Computed values

Formula	Space group	System	Method	Result
B3AsSe6	P31m	-	r2SCAN	average volume per atom 22 Å³ per atom
ferric oxide	Pnnm	transition: Néel	PBE+U linear response, mean field	mean-field T_N from linear-response exchange constants 1038 K